First-principles data

SrLaGe3 [Cmcm, No. 63] by DFT-r2SCAN → energy above hull (E_hull) 77 meV/atom, cohesive energy 4.16 eV atom⁻¹, total DOS at the Fermi energy 0.47 per eV per atom, band-structure Sommerfeld coefficient γ_band 5.60 mJ/(mol K²), mass density 5.69 g/cm³
zero-dimensional perovskite Cs4PbBr6 [R-3c] by r²SCAN+rVV10 → phonon contribution to the entropy (T = 50 K) 162 J/(mol K), phonon contribution to the entropy (T = 100 K) 321 J/(mol K), phonon contribution to the entropy (T = 200 K) 502 J/(mol K), phonon contribution to the entropy (T = 298 K) 609 J/(mol K), phonon contribution to the entropy (T = 600 K) 801 J/(mol K), phonon contribution to the entropy (T = 1000 K) 940 J/(mol K)
Ba5Al6 [P-6m2] by DFT-r2SCAN → energy above hull (E_hull) 20 meV/atom, cohesive energy 3.15 eV atom⁻¹, total DOS at the Fermi energy 0.51 per eV per atom, band-structure Sommerfeld coefficient γ_band 13.3 mJ/(mol K²), mass density 3.92 g/cm³
amorphous Zr62B38 by DFT-r2SCAN (remark: a learned potential made the glass) → vibrational contribution to the entropy at 300 K 3.13 k_B per atom, zero-point energy (ZPE) 52.9 meV/atom
MgAl2SiN4 [Pc, No. 7] by r²SCAN, harmonic, at constant volume → isochoric heat capacity at 298 K from r2SCAN harmonic lattice dynamics 119.2 J/(mol K)
Mg2Ir2B [Cmmm] by DFT-r2SCAN → energy above hull (E_hull) 44 meV/atom, cohesive energy 5.30 eV atom⁻¹, total DOS at the Fermi energy 0.15 per eV per atom, band-structure Sommerfeld coefficient γ_band 1.80 mJ/(mol K²), mass density 10.3 g/cm³, formation energy with SOC -0.504 eV atom⁻¹
LaTiSbO6 [P312] by PBEsol, harmonic, at constant volume → vibrational heat capacity at 298 K from PBEsol harmonic phonon calculations 172.8 J/(mol K)
PtCo4Ni3 [Pmm2] by PBEsol+DMFT → coefficient of the T-linear term in the electronic heat capacity 147.36 mJ/(mol K²)